{"formula": "Sn2CuO2Cl2", "sg": "No. 12", "xc": "rVV10", "E_f [eV per atom]": -1.2}
{"formula": "NiV9O15", "sg": "No. 2", "xc": "r2SCAN", "E_f [eV per atom]": -2.5}